Computed values

According to r²SCAN, YAu2Si2 in I4/mmm has a superconducting gap Δ of 0.025 meV, a London magnetic penetration depth of 46 nm, a coherence length of 5100 nm, an electronic heat capacity coefficient renormalised by electron-phonon coupling of 4.0 mJ/(K² mol of formula units), a spin-summed density of states at the Fermi energy of 0.25 per eV per atom and a plasma frequency of 5.0 eV.
At the r²SCAN level, the (100) surface plane of Pd₃PtS₄ in P4₂/m, #84 (terminated by half a layer of Pd over Pd and 2 S) shows an electron work function of 5.1 eV.
According to r2SCAN+D3(BJ), CsZnBiBr6 in P312 has a min. optical phonon freq. at Γ (imag. as negative) of 23.88 cm^-1, a ⟨ε∞⟩ of 3.364, an orientationally averaged refractive index in the long-wavelength limit of 1.834 and a birefringence n∥ − n⊥ relative to the optic axis of -0.229.
At the r²SCAN level, Ni₂Si in Pmmn, #59 shows a plasma frequency of 4.3 eV, an rms Fermi velocity √⟨v_F²⟩ of 0.46 ×10⁶ m/s, a spin-summed density of states at the Fermi energy of 0.35 per eV per atom, a λep of 0.19, a transport e-ph coupling strength (λtr) of 0.21 and a λtr-weighted median phonon energy of 20 meV. Experiment gives Ni2Si (Pnma) a plasma energy of 2.4 eV (optical).
According to r²SCAN, V5Mo4Au in P4/mmm has a total DOS at the Fermi energy calculated with SOC of 0.65 per eV per atom.
According to HSE, C₄H₂₄Cl₂N₈NiO₈S₄ in P1̄, #2 has a largest local magnetic moment (spin contribution) of 1.666 Bohr magnetons.
According to r²SCAN, AsPO₅ in P2₁2₁2₁, #19 (300 K) has a frequency below which phonons contribute 50% of κL in 100 nm grains of 112 cm^-1 and a frequency below which phonons contribute 90% of κL in 100 nm grains of 261 cm^-1.
According to r2SCAN+rVV10 with HSE06 band edges, a film of rhombohedral CuRhO₂ (011̄2) on cubic Si (100) has a VBO (CuRhO₂ relative to Si) of -0.656 eV and a CBO (CuRhO₂ relative to Si) of 0.520 eV.
According to GGA-PBEsol, the (101̄2) surface plane of AlHf₄N₃ in P6₃/mmc, #194 has an E_surf of 2.2 J/m².
At the r²SCAN level, Ca₃Ni₄Si₄ in I4̄3m, #217 shows a λep of 0.37, a percentage of the electron-phonon coupling constant λ from the three lowest branches of 11 %, a Tc of 0.20 K, an anisotropic superconducting transition temperature of 0.23 K, a McMillan superconducting critical temperature of 0.22 K and an Allen-Dynes superconducting critical temperature of 0.23 K.
At the r²SCAN level, Y₃Zn₄In₂ in C2/m, #12 shows a bulk modulus B of 72 GPa.
According to derived from AMSET without the carriers' screening of phonons (r2SCAN's bands fitted to HSE06's, with spin-orbit coupling), and from the phonons' Boltzmann equation (r2SCAN+rVV10), OsSbTe in P2₁/c, #14 has a peak n-type ZT at 600 K with the lattice thermal conductivity scaled from 300 K of 0.119.
At the r2SCAN+U level, ZnNiAu₂O₆ in C2/c, #15 shows an electron spin polarisation at εF of 99 %.
At the rVV10 level, a sheet of Hf4NbS10 in C2/m (1 layer) shows a cleavage energy of 0.4 J/m².
At the HSE06+SOC level, electrons in Rh₃InPbS₂ in R3̄m, #166 shows a thermopower at 600 K for a doping level of 1e+18 cm⁻³ of -20 μV/K, a thermopower at 600 K for a doping level of 1e+19 cm⁻³ of -20 μV/K, a thermopower at 600 K for a doping level of 1e+20 cm⁻³ of -22 μV/K and a thermopower at 600 K for a doping level of 1e+21 cm⁻³ of -31 μV/K.
At the r²SCAN level, monoclinic TaNi₃ shows a number of electrons in occupied 5d states per Ta atom of 4.1, a normalized first moment of the occupied Ta 5d projected density of states about EF of -3.44 eV, a number of electrons in occupied 3d states per Ni atom of 8.8 and a normalized first moment of the occupied Ni 3d projected density of states about EF of -2.33 eV.
At the r2SCAN+SOC level, holes in BaSn₂O₃ in C2/c, #15 shows a thermopower at 900 K for a doping level of 1e+18 cm⁻³ of 667 μV/K, a thermopower at 900 K for a doping level of 1e+19 cm⁻³ of 473 μV/K, a thermopower at 900 K for a doping level of 1e+20 cm⁻³ of 277 μV/K and a thermopower at 900 K for a doping level of 1e+21 cm⁻³ of 100 μV/K.
According to r²SCAN, rock salt MgS in Fm3̄m, #225 has a number of electrons in occupied 3p states per S atom of 5.5 and an occupied S 3p band center relative to the valence band maximum of -2.05 eV.
According to r2SCAN+rVV10 with HSE06 band edges, P63/mmc WS2(0001) on P-3m1 Pr2O2S(0001), fit 2 (remark: 4f levels left out) has a VBO (WS₂ relative to Pr₂O₂S) of 0.506 eV and a CBO (WS₂ relative to Pr₂O₂S) of -1.87 eV.
At the r²SCAN level, Sr₄Al₆O₁₂Te in I4̄3m, #217 shows a directional harmonic mean hole mass ⟨1/mh*⟩⁻¹ of 4.185 mₑ.
According to r2SCAN+U, CaU₂O₆ in Immm, #71 has a total magnetic moment per atom of 0.0 μB/atom.
According to r2SCAN+D3(BJ), TiSnPtS₆ in P3m1, #156 (shear strain of +3.6% between the [11̄00] and [112̄0] directions) has a min. optical phonon freq. at Γ (imag. as negative) of 22.71 cm^-1.
At the r2SCAN's bands fitted to HSE06's (with spin-orbit coupling) level, RbGe₃As₃ in Pnma, #62 shows a SOC-included HSE06 gap of the input bands of 1.57 eV.
According to HSE06+D3(BJ), Zr₂TiTe₆ in P3̄m1, #164 has a min. optical phonon freq. at Γ (imag. as negative) of 32.07 cm^-1.